Computed values

At the PBEsol+DMFT level, dichromium carbide (Cr₂C) [No. 140] shows an electronic heat capacity coefficient γ of 7.815 mJ/(mol K²).
According to PBEsol+DMFT, Sc₂NiZn₃ [No. 166] has an electronic heat capacity coefficient γ of 9.630 mJ/(mol K²).
At the r2SCAN level, BaTiTeO₆ [No. 149] shows a vibrational entropy (50 K) of 18.9 J/(mol K), a vibrational entropy (100 K) of 54.0 J/(mol K), a vibrational entropy (200 K) of 123.3 J/(mol K), a vibrational entropy (298 K) of 183.6 J/(mol K), a vibrational entropy (600 K) of 315.9 J/(mol K) and a vibrational entropy (1000 K) of 424.8 J/(mol K).
According to r2SCAN, Sr₂Pd₄Ga₃Sn [No. 115] has an energy above hull of 34 meV/atom, a cohesive energy of 3.92 eV/atom, a states at Fermi level of 0.44 per eV per atom, an unenhanced Sommerfeld coefficient of 10.3 mJ/(mol K²), a density of 7.44 g/cm³ and a formation energy with spin-orbit coupling of -0.741 eV/atom.